SevenNet-0 (machine-learned potential) run on MoN3Ti2 (space group P-3m1) finished: volume of the conventional unit cell (6 atoms) = 58.68 Å³
DFT (r2SCAN) run on LaLuS3 (space group Pnma) finished: volume of the conventional unit cell (Z = 4) = 487.0 Å³, volume per atom = 24.35 Å³
PBE+D3 run on S3SeZn4 (space group P-43m) finished: volume of the conventional unit cell (8 atoms) = 161.8 Å³
DFT (r2SCAN) run on spinel cadmium indate finished: volume of the conventional unit cell = 778.4 Å³, number of formula units Z = 8
r2SCAN+rVV10 run on C10H14O3S2 (space group P21) finished: volume of the conventional unit cell = 541.7 Å³, number of atoms in the cell = 58
DFT-PBE run on AuS2W (space group P63/mmc) finished: volume of the conventional unit cell (Z = 2) = 168.8 Å³, volume per atom = 21.10 Å³
DFT-PBEsol run on LiAlSe2 (space group I-42d) finished: volume of the conventional unit cell = 366.9 Å³, number of atoms in the cell = 16
DFT-PBEsol run on C2IrLa (space group Cmcm) finished: volume of the conventional unit cell = 225.9 Å³, number of formula units Z = 4, volume per atom = 14.12 Å³
DFT (r2SCAN) run on Ga2AlP3 (space group I-4m2) finished: volume of the conventional unit cell (12 atoms) = 244.4 Å³, volume per atom = 20.37 Å³
MACE-MPA-0 (machine-learned potential) run on F4InTi (space group P-43m) finished: volume of the conventional unit cell (6 atoms) = 133.8 Å³
EAM (force field) run on Ti3Cu4 (space group I4/mmm) finished: volume of the conventional unit cell = 202.0 Å³, number of formula units Z = 2
DFT-PBE run on Ge2HfO8Si (space group Pmmm) finished: volume of the conventional unit cell (Z = 1) = 122.9 Å³